DFT results

crystal	space group	case	functional	result
LaBi	Fm-3m	-	ab initio molecular dynamics (r2SCAN, at a learned potential's melting point)	heat of fusion by ab initio dynamics 86.2 kJ/mol; change of volume on melting 4.1 %; volume of the crystal at the calculated melting point, by ab initio dynamics 41.00 Å³ per atom; density of the melt at the calculated melting point, by ab initio dynamics 6.77 g/cm³; mean diffusion coefficient of the melt's atoms at the calculated melting point, by ab initio dynamics 3.7 10⁻⁵ cm²/s; density of states at the Fermi level of the melt at the calculated melting point, by ab initio dynamics 0.76 per eV and atom
rocksalt calcium oxide (CaO)	-	temperature: melting, phases: both	ab initio molecular dynamics (r2SCAN, at a learned potential's melting point)	heat of fusion by ab initio dynamics 83.0 kJ/mol; change of volume on melting by ab initio dynamics 22.1 %; density of the melt at the calculated melting point, by ab initio dynamics 2.37 g/cm³; mean diffusion coefficient of the melt's atoms at the calculated melting point, by ab initio dynamics 8.7 10⁻⁵ cm²/s; density of states at the Fermi level of the melt at the calculated melting point, by ab initio dynamics 0.04 per eV and atom
Sc₃Cu₄Ge₄	#71	-	ab initio molecular dynamics (r2SCAN, at a learned potential's melting point)	heat of fusion by ab initio dynamics 351 kJ/mol; change of volume on melting 8.5 %; volume of the crystal at the calculated melting point, by ab initio dynamics 17.04 Å³ per atom; density of the melt at the calculated melting point, by ab initio dynamics 5.55 g/cm³; mean diffusion coefficient of the melt's atoms at the calculated melting point, by ab initio dynamics 2.3 10⁻⁵ cm²/s; density of states at the Fermi level of the melt at the calculated melting point, by ab initio dynamics 0.49 per eV and atom
LuRuGe	P-62m	-	ab initio molecular dynamics (r2SCAN, at a learned potential's melting point)	heat of fusion by ab initio dynamics 105.0 kJ/mol; change of volume on melting 10.2 %; volume of the crystal at the calculated melting point, by ab initio dynamics 18.56 Å³ per atom; density of the melt at the calculated melting point, by ab initio dynamics 9.44 g/cm³; mean diffusion coefficient of the melt's atoms at the calculated melting point, by ab initio dynamics 1.1 10⁻⁵ cm²/s; density of states at the Fermi level of the melt at the calculated melting point, by ab initio dynamics 0.68 per eV and atom
CaPtGe	#62	-	ab initio molecular dynamics (r2SCAN, at a learned potential's melting point)	heat of fusion by ab initio dynamics 74.4 kJ/mol; change of volume on melting 11.6 %; volume of the crystal at the calculated melting point, by ab initio dynamics 21.38 Å³ per atom; density of the melt at the calculated melting point, by ab initio dynamics 7.14 g/cm³; mean diffusion coefficient of the melt's atoms at the calculated melting point, by ab initio dynamics 1.6 10⁻⁵ cm²/s; density of states at the Fermi level of the melt at the calculated melting point, by ab initio dynamics 0.43 per eV and atom